Simulation summary

## Rb2Pu2O7 (Imma)
r2SCAN+U results
Rb 4p orbital occupancy per atom: 5.9
barycentre of the filled part of the Rb 4p band referenced to the valence band edge E_v: -9.80 eV
Pu 6d orbital occupancy per atom: 1.6
barycentre of the filled part of the Pu 6d band referenced to the valence band edge E_v: -3.98 eV
Pu 5f orbital occupancy per atom: 4.7
barycentre of the filled part of the Pu 5f band referenced to the valence band edge E_v: -2.51 eV

## Tl2BaSn2Te4 (C2/m)
r2SCAN+rVV10 results
average volume per atom: 35.8 Å³/atom

## ZrRuPtZn (F-43m)
r²SCAN results
density of states at the Fermi level with spin-orbit coupling: 0.09 per eV per atom
E_coh with spin-orbit coupling: 5.27 eV per atom

## Ti4V3Mn5 (Amm2)
r²SCAN results
titanium 3d density of states at the Fermi energy per eV per titanium atom: 0.40
vanadium 3d density of states at the Fermi energy per eV per vanadium atom: 0.43
manganese 3d density of states at the Fermi energy per eV per manganese atom: 0.40

## FeAs2O6 (C2/m)
r2SCAN+U results
mean phonon frequency ⟨ω⟩ for Fe atoms: 182 cm-1
mean phonon frequency ⟨ω⟩ for As atoms: 321 cm-1
mean phonon frequency ⟨ω⟩ for O atoms: 521 cm-1

## CaAu2O4 (I41/a), substitutional carbon impurity at the oxygen site
r2SCAN with HSE06 band edges results
acceptor ionization energy (-1/0): 2.62 eV
(-1/0) CTL below the CBM: 0.73 eV
(-2/-1) CTL above the VBM: 3.12 eV
(-2/-1) CTL below the CBM: 0.23 eV

## GaAlO3 (Pna21), at 300 K
r²SCAN results
median free path of the heat carriers: 18 nm
median group velocity v_g of the heat carriers: 3.9 km/s
median heat-carrier lifetime: 4.6 ps

## BiSbS3 (C2/m)
r2SCAN+rVV10 results
average volume per atom: 25.5 Å³/atom

## cubic AlAs(110)/cubic La2O3(110) interface
r2SCAN+rVV10 results
work of separation W_sep: 1.88 J/m²
shortest interatomic distance across the interface: 1.77 angstrom
interface dipole Δ: 3.38 eV

## SmBCO (Ba2SmCu3O7), (100) slab, terminated by Cu3O5 over Ba2SmO2 and, on the other side, terminated by Ba2SmO2 over Cu3O5
r²SCAN results
average surface energy of the two slab faces: 1.39 J/m²
isotropic part of the mean tensile surface stress: 1.5 N/m

## Sn2Ge4SiC (Fmm2), +2.4% uniaxial strain along [001], other dimensions held
GGA-PBEsol results
density of states N(E) averaged over approximately E_F ± 0.2 eV: 0.065 states/eV per atom
strain energy: 4.599 meV/atom
stress along the uniaxial loading direction (positive for tension): 2.772 GPa

## WAl, film with its surfaces parallel to the (001) planes, film thickness ~12 Å, {100}-oriented with respect to the parent cubic axes, Pt in place of the outermost Al
mTASK results
work function φ: 4.69 eV